First-principles data

BaAg2SnS4 (I222) / r2SCAN meta-GGA / heat of formation: -0.93 eV/atom
BaMg₂Sb₂ (P-3m1) / DFT (PBEsol) / heat of formation: -0.78 eV/atom
TlCdO2Cl (C2/m) / HSE06 hybrid DFT / heat of formation: -0.83 eV/atom
CoZrF₆ (R-3m) / r2SCAN+U / heat of formation: -3.40 eV/atom
NbVO₂ (R-3m) / r2SCAN meta-GGA / heat of formation: -2.19 eV/atom
Ba₂PbO₃ (P2) / r2SCAN+rVV10 / heat of formation: -2.34 eV/atom
Na₂InSn (P-3m1) / r2SCAN+rVV10 / heat of formation: -0.26 eV/atom
Sn₃N₄ (I-43d) / optB88-vdW / heat of formation: 0.14 eV/atom
half-Heusler LuNiBi (F-43m) / HSE06 hybrid DFT / heat of formation: -0.78 eV/atom
Li₄(SO₄)S (P-42m) / DFT-LDA / heat of formation: -1.88 eV/atom
Cs₃CrSe₃ (P6₃/mcm) / DFT (PBE) / heat of formation: -0.85 eV/atom
beta-ZrNBr / r2SCAN+D4 / heat of formation: -1.95 eV/atom